{"compound": "In2AlN2Sb", "space_group": "Pm, no. 6", "method": "DFT-PBEsol", "conventional cell volume (Z = 2) [Å³]": 226.7}